{"compound": "CaMgGa6", "space_group": "Pmm2", "method": "r2SCAN", "n(Ga 4s) per atom summed over filled states": 1.2, "EF-referenced center of mass of the occupied Ga 4s partial DOS [eV]": -6.16, "n(Ga 4p) per atom summed over filled states": 2.3, "EF-referenced center of mass of the occupied Ga 4p partial DOS [eV]": -3.66}
{"compound": "Y3ZnIn3Ge2", "space_group": "P-62m", "method": "r2SCAN", "n(In 5p) per atom summed over filled states": 2.3, "EF-referenced center of mass of the occupied In 5p partial DOS [eV]": -3.55, "n(Ge 4s) per atom summed over filled states": 1.3, "EF-referenced center of mass of the occupied Ge 4s partial DOS [eV]": -8.89, "n(Ge 4p) per atom summed over filled states": 3.0, "EF-referenced center of mass of the occupied Ge 4p partial DOS [eV]": -2.93}
{"compound": "Y4C2As", "space_group": "Cmcm", "method": "r2SCAN", "n(Y 4d) per atom summed over filled states": 1.9, "n(C 2p) per atom summed over filled states": 3.4, "EF-referenced center of mass of the occupied C 2p partial DOS [eV]": -1.64, "n(As 4s) per atom summed over filled states": 1.5, "EF-referenced center of mass of the occupied As 4s partial DOS [eV]": -10.98, "n(As 4p) per atom summed over filled states": 4.0}
{"compound": "CrHf3Te8", "space_group": "R-3m", "method": "r²SCAN+rVV10", "n(Cr 3d) per atom summed over filled states": 4.9, "EF-referenced center of mass of the occupied Cr 3d partial DOS [eV]": -1.94, "n(Hf 5d) per atom summed over filled states": 2.8, "n(Te 5s) per atom summed over filled states": 1.8, "EF-referenced center of mass of the occupied Te 5s partial DOS [eV]": -10.82, "n(Te 5p) per atom summed over filled states": 4.4}